According to HSE, a F substitutional on O (F(O)) in brannerite-type zinc metavanadate (Wyck. 4i, x/a = 0.35, y/b = 0, z/c = 0.89) has a no-phonon line energy for hole trapping by the defect in charge state 0 of 2.02 eV, a lattice reorganization energy λ (h⁺ capture, initial q = 0) of 0.86 eV, a mean phonon energy Eph for capture of a hole by the 0 charge state of 92 meV, a lower bound on the Huang–Rhys factor S for hole capture in charge state 0 of 9.3, a classical barrier ΔEb for non-radiative hole capture in the 0 charge state of 0.40 eV and a PL band maximum ħω_max for radiative capture of a VBM hole in charge state 0 of 1.16 eV.

At the r2SCAN with HSE06 band edges level, a Fe substitutional on Nb (FeNb) in gallium niobate (No. 12) shows a no-phonon line energy for hole trapping by the defect in charge state -2 of 2.64 eV, a lattice reorganization energy λ (h⁺ capture, initial q = -2) of 0.86 eV, a mean phonon energy Eph for capture of a hole by the -2 charge state of 71 meV, a lower bound on the Huang–Rhys factor S for hole capture in charge state -2 of 12.2, a classical barrier ΔEb for non-radiative hole capture in the -2 charge state of 0.91 eV and a PL band maximum ħω_max for radiative capture of a VBM hole in charge state -2 of 1.78 eV.